| Formula | Symmetry | Functional | Remark | Result |
|---|---|---|---|---|
| Al3AsSb2 | I-4m2, No. 119 | r²SCAN | - | conventional cell volume (12 atoms) 326.5 Å³; volume per atom 27.21 Å³ |
| ceria (CeO2) | - | MACE-MPA-0 (machine-learned potential) | - | unit-cell volume (Z = 4) 162.9 Å³ |
| Ag2Al2SO3 | C2, No. 5 | HSE06 | - | cell volume V 235.7 Å³; number of atoms in the cell 16 |
| AgSn4 | I4/mmm, No. 139 | PBEsol | - | unit cell volume (Z = 2) 243.3 Å³ |
| TiVO4 | Pmma, No. 51 | PBEsol | - | unit-cell volume 131.3 Å³; number of atoms in the cell 12 |
| AuIn2 | Fm-3m, No. 225 | PBEsol+D3(BJ) | - | cell volume V 266.6 Å³; number of atoms in the cell 12 |
| Li2SiTeO6 | R3, No. 146 | r²SCAN | - | unit-cell volume (hexagonal axes) 295.2 Å³; number of formula units Z 3; volume per atom 9.840 Å³ |
| Ta | Im-3m, No. 229 | PBE | - | unit cell volume (2 atoms) 36.53 Å³ |
| CsTi2F7 | P4/mmm, No. 123 | r²SCAN | - | unit cell volume (Z = 2) 338.2 Å³ |
| TiW2 | I4/mmm, No. 139 | MACE-MPA-0 (machine-learned potential) | - | unit cell volume (Z = 2) 96.91 Å³ |
| half-Heusler MgAuSn | F-43m, No. 216 | PET-OMAD-S (machine-learned potential) | - | cell volume V (12 atoms) 263.6 Å³ |
| Hf2ZrCN2 | I4mm, No. 107 | PBEsol | - | unit cell volume 141.5 Å³; number of atoms in the cell 12; volume per atom 11.79 Å³ |
| K6O(PO4)Cl | F-43m | r²SCAN | - | volume of the unit cell 1154 Å³; number of atoms in the cell 52 |
| Al2PAs | R3m, No. 160 | SevenNet-l3i5+D3(BJ) (machine-learned potential) | - | cell volume V (hexagonal axes) 256.2 Å³; number of formula units Z 3 |
| HfPtCuZn | F-43m, No. 216 | GAM | - | unit cell volume (16 atoms) 257.4 Å³ |
| KNbO3 | Amm2 | PBE | - | unit cell volume (10 atoms) 134.1 Å³; volume per atom 13.41 Å³ |
| MgNiSi | P4/nmm, No. 129 | r²SCAN | - | volume of the conventional unit cell 89.22 Å³; number of atoms in the cell 6; volume per atom 14.87 Å³ |
| Sr4MgFe3O12 | Im-3m, No. 229 | r²SCAN | - | unit cell volume 450.4 Å³; number of atoms in the cell 40; volume per atom 11.26 Å³ |
| PdCo3 | P-6m2, No. 187 | PBE | - | unit cell volume 48.69 Å³; number of atoms in the cell 4 |
| LuAg2 | I4/mmm, No. 139 | r²SCAN | - | volume of the unit cell (Z = 2) 120.7 Å³ |
| SnSi8C | R3m, No. 160 | HSE06 | - | unit cell volume (hexagonal axes, Z = 3) 580.5 Å³ |
| In4Bi2SeS | F222, No. 22 | HISS | - | unit cell volume (32 atoms) 856.8 Å³ |
| Pd3Se2 | R32, No. 155 | PBEsol | - | unit-cell volume (hexagonal axes, 15 atoms) 275.0 Å³ |
| ordered Hf0.5Ti0.5O2 | P21/m, No. 11 | SevenNet-l3i5 (machine-learned potential) | doubtful: it relaxed to a cell whose proportions differ from the given one's by over 8% | unit cell volume (12 atoms) 132.2 Å³ |
| BaMn2P2 | I4/mmm, No. 139 | rVV10 | - | unit-cell volume 188.5 Å³; number of formula units Z 2; volume per atom 18.85 Å³ |
| LaTi2Ga2 | I4/mmm | PET-OMat-S (machine-learned potential) | - | unit-cell volume (10 atoms) 214.1 Å³; volume per atom 21.41 Å³ |
| rock-salt TiN | Fm-3m | PBEsol | - | unit-cell volume 74.42 Å³; number of formula units Z 4 |
| AlN | F-43m | HSE06 | - | conventional cell volume 83.20 Å³; number of atoms in the cell 8 |
| CaAu2SiSe4 | I222 | HSE06 | - | unit cell volume (16 atoms) 444.0 Å³; volume per atom 27.75 Å³ |
| Al5P3AsSb | R3m, No. 160 | SOGGA | - | volume of the conventional unit cell (hexagonal axes) 670.6 Å³; number of formula units Z 3 |
| Mg4Pt3Au | P4/mmm | r²SCAN | - | volume of the conventional unit cell (8 atoms) 127.5 Å³ |
| Rb2TlBr3 | Immm, No. 71 | mBEEF | - | unit cell volume 496.3 Å³; number of atoms in the cell 12; volume per atom 41.36 Å³ |